First-principles data

Q: What does PBEsol give for RbGeF2Cl in P21/m?
A: The unit cell volume (Z = 2) is 231.6 Å³ and the volume per atom is 23.16 Å³.

Task: estimate the PBEsol result for cubic Cr2VO4 in Fd-3m.
Answer: volume of the conventional unit cell (Z = 8) 586.2 Å³